Simulation summary

1. Ta5Cu4Ge4 in I4/m: r2SCAN meta-GGA Drude plasma energy ħΩ_p 2.65 eV, root-mean-square Fermi velocity 3.94 ×10⁵ m/s, electrical resistivity times electron MFP 28.5 ×10⁻¹⁶ Ω m², lowest free-carrier plasma energy 2.33 eV, ω_p,max 3.21 eV, ρλ product along the best axis 20.3 ×10⁻¹⁶ Ω m²
2. film of AgInSe2(110) (I-42d) on InGaAs2(112) (P-4m2) [zincblende (110)], coincidence cell 2: r2SCAN+rVV10 with dielectric-dependent hybrid r2SCAN band edges (remark: not checked against measurements) valence-band edge of AgInSe2 above that of InGaAs2 -0.64 eV, conduction-band edge of AgInSe2 above that of InGaAs2 -0.18 eV